Calculated properties

According to r²SCAN, AgAlSi (P4/nmm, no. 129) has a volume of the unit cell (6 atoms) of 105.4 Å³.

At the r²SCAN level, InAl₃Se₆ (Pc, no. 7) shows a volume of the unit cell of 529.2 Å³ and a number of formula units Z of 2.

At the RPBE level, ScNi₂ (Fd3̄m, no. 227) shows a volume of the unit cell (24 atoms) of 340.8 Å³.

At the MACE-MPA-0 (machine-learned potential) level, ZnCdSn₂O₆ (R3, no. 146) shows a volume of the unit cell (hexagonal axes) of 379.7 Å³ and a number of formula units Z of 3.

At the PET-OMAD-S (machine-learned potential) level, alpha-CuAlBr₄ shows a volume of the unit cell (12 atoms) of 338.8 Å³.

According to GGA-PBEsol, RuRhNiAg (Cmm2) has a volume of the unit cell (Z = 2) of 109.7 Å³.

At the PET-MAD-S 1.6 (machine-learned potential) level, SrMgHg2Al2 (C2/m) shows a volume of the unit cell of 277.6 Å³ and a number of atoms in the cell of 12.

At the GGA-PBEsol level, ZrNi₂Cu₃ (P6/mmm, no. 191) shows a volume of the unit cell of 77.89 Å³ and a number of formula units Z of 1.

According to PET-OMat-S (machine-learned potential), NaCl-type SrS has a volume of the unit cell (Z = 4) of 222.8 Å³.

According to r2SCAN+rVV10, Np₂OBr₈ (Immm, no. 71) has a volume of the unit cell (22 atoms) of 794.4 Å³.

At the r²SCAN level, MgCdS₂ (R32, no. 155) shows a volume of the unit cell (hexagonal axes, 36 atoms) of 1063 Å³.

According to r²SCAN, HfTiIr₆ (Fm3̄m, no. 225) has a volume of the unit cell of 474.0 Å³ and a number of formula units Z of 4.

According to GGA-PBEsol, Zn₃CdIn₂P₂N₈ (P1, no. 1) has a volume of the unit cell of 190.0 Å³, a number of formula units Z of 1 and a volume per atom of 11.88 Å³.

According to GGA-PBEsol, Cu has a volume of the unit cell of 44.94 Å³, a number of atoms in the cell of 4 and a volume per atom of 11.24 Å³.

At the PET-MAD-S 1.6 (machine-learned potential) level, InGa₂AlP₄ (Cm, no. 8) shows a volume of the unit cell (16 atoms) of 346.3 Å³ and a volume per atom of 21.64 Å³.

According to r²SCAN, Cu₂HgSiSe₂Te₂ (Fmm2, no. 42) has a volume of the unit cell of 808.9 Å³, a number of atoms in the cell of 32 and a volume per atom of 25.28 Å³.

According to PET-OMAD-S (machine-learned potential), Cu₂PbGeSe₄ (I4̄, no. 82) has a volume of the unit cell (Z = 2) of 395.0 Å³.

At the r²SCAN level, TiPtPb (F4̄3m, no. 216) shows a volume of the unit cell (Z = 4) of 249.4 Å³.

According to r2SCAN+rVV10, La₂U₂Se₉ (Pmma, no. 51) has a volume of the unit cell of 641.4 Å³ and a number of atoms in the cell of 26.

At the PET-OMAD-S (machine-learned potential) level, Zn5STe4 (I-4m2) shows a volume of the unit cell of 521.6 Å³, a number of atoms in the cell of 20 and a volume per atom of 26.08 Å³.

At the r²SCAN level, HgBeF₄ (I4₁/amd, no. 141) shows a volume of the unit cell of 301.7 Å³, a number of formula units Z of 4 and a volume per atom of 12.57 Å³.

According to r2SCAN+rVV10, Ge₃O₄F₄ (Cm, no. 8) has a volume of the unit cell of 768.9 Å³ and a number of formula units Z of 6.

According to r2SCAN+rVV10, Sc₂SiTe (R3̄m, no. 166) has a volume of the unit cell (hexagonal axes) of 275.0 Å³, a number of atoms in the cell of 12 and a volume per atom of 22.92 Å³.

At the PET-MAD-S 1.6 (machine-learned potential) level, Rb₆Te₂SeS (P3, no. 143) shows a volume of the unit cell of 412.5 Å³ and a number of atoms in the cell of 10.

At the r²SCAN level, PtGe (F4̄3m, no. 216) shows a volume of the unit cell of 172.0 Å³, a number of atoms in the cell of 8 and a volume per atom of 21.50 Å³.

At the GGA-PBEsol level, Hg₄ZnSe₅ (R3̄m, no. 166) shows a volume of the unit cell (hexagonal axes) of 659.8 Å³ and a number of formula units Z of 3.

According to r²SCAN, YScSbAsO₈ (I4̄m2, no. 119) has a volume of the unit cell of 313.0 Å³, a number of atoms in the cell of 24 and a volume per atom of 13.04 Å³.

According to r²SCAN, TaNbN₃ (Pnma, no. 62) has a volume of the unit cell of 199.4 Å³ and a number of formula units Z of 4.

At the r²SCAN level, La₃Pt₂Ge₂ (Immm, no. 71) shows a volume of the unit cell of 356.5 Å³, a number of formula units Z of 2 and a volume per atom of 25.47 Å³.

According to GGA-PBEsol, La₄Al₃In (C2/m, no. 12) has a volume of the unit cell of 420.1 Å³ and a number of formula units Z of 2.

According to r²SCAN, NbC (F4̄3m, no. 216) has a volume of the unit cell of 112.9 Å³ and a number of atoms in the cell of 8.

According to r²SCAN, Au₂CdSiS₃Te (Cm, no. 8) has a volume of the unit cell (Z = 2) of 386.4 Å³.